DFT results

Task: estimate the r2SCAN with HSE06 band edges result for a native Ge interstitial in Mg2GeO4 (Imma) (at the allowed chemical potentials that minimize its formation energy) (remark: further charges may be stable).
Answer: energy of defect formation with the Fermi level at the gap centre 1.77 eV

Task: estimate the PBEsol result for Ag2CdSnSe4 (Aem2).
Answer: formation energy from the elements -0.23 eV per atom
As measured, Ag2CdSnSe4 (orthorhombic, Cmc21) has a formation enthalpy of -300.8 kJ/mol (298 K, EMF).

Q: What does LDA give for MnCdNi2 (I4/mmm)?
A: The net magnetization is 0.00 μB/atom.

Q: What does r2SCAN+rVV10 give for RuN3Cl2 (1 0 0) (C2/m)?
A: The E_surf is 0.12 J/m².

Q: What does r2SCAN give for Mn9Ir4Pd7 (P4mm)?
A: The net magnetization is 0.21 μB/atom.

Q: What does r2SCAN+rVV10 give for Cmcm ScGe(010) on Fm-3m Pd(100)?
A: The ideal work of separation is 3.99 J/m², the smallest cross-interface atomic separation is 2.69 Å and the ΔΦ (ScGe relative to Pd) is -2.18 eV.

Task: estimate the r2SCAN result for Sc6Co2Bi (Immm).
Answer: Fermi-level DOS projected onto Sc 3d orbitals (per eV per Sc atom) 0.62, Fermi-level DOS projected onto Co 3d orbitals (per eV per Co atom) 0.39, Fermi-level DOS projected onto Bi 6s orbitals (per eV per Bi atom) 0.012 and Fermi-level DOS projected onto Bi 6p orbitals (per eV per Bi atom) 0.065

Task: estimate the PBE0 result for Ag2InGaSe4 (I-4) (remark: without LO-TO splitting).
Answer: ω_max(Γ) 239 cm^-1

Q: What does r2SCAN+rVV10 give for C26H22N4O10Zn2 (P-1)?
A: The second-order elastic constant C44 is 11.9 GPa, the second-order elastic constant C55 is 14.5 GPa, the second-order elastic constant C66 is 9.9 GPa, the second-order elastic constant C14 is 1.4 GPa, the second-order elastic constant C15 is 3.3 GPa and the second-order elastic constant C16 is -2.1 GPa.

Task: estimate the HSE06 + SOC result for MgSe/ZnSe0.75Te0.25 on InP(001).
Answer: ΔEc (ZnSe0.75Te0.25 relative to MgSe) -0.408 eV, ΔEv (MgSe relative to ZnSe0.75Te0.25) -1.292 eV, theoretical Eg(MgSe) 3.524 eV and theoretical Eg(ZnSe0.75Te0.25) 1.824 eV

Q: What does r2SCAN+rVV10 give for amorphous Zn54Ge26W20 oxide (remark: a learned potential made the glass)?
A: The average Z*(Ge) is 3.36 e, the average Z*(O) is -1.86 e, the average Z*(W) is 4.93 e and the average Z*(Zn) is 2.23 e.

Q: What does r2SCAN give for Sc3Ni8Al (R3m)?
A: The ρ × λ (worst axis) is 17.3 ×10⁻¹⁶ Ω m².

Task: estimate the PBEsol result for Cr6CoAl (P4/mmm) (remark: doubtful).
Answer: net magnetization 0.51 μB/atom

Task: estimate the r2SCAN result for RuTeSe (P2_13).
Answer: band gap pressure coefficient -10.1 meV/GPa, theoretical volumetric deformation potential of the energy gap 1.33 eV, theoretical aV (lowest direct gap) 0.86 eV and bulk modulus (K) 131 GPa

Q: What does r2SCAN+rVV10 give for K2CeU2S6 (C2/m)?
A: The uranium 5f occupation number per atom is 3.0, the occupied U 5f band center relative to the Fermi level is -0.87 eV, the sulfur 3p occupation number per atom is 4.7 and the occupied S 3p band center relative to the Fermi level is -3.44 eV.

Task: estimate the r2SCAN result for ordered Ba0.75Ca0.25S (Cmmm).
Answer: volume 30.7 Å³ per atom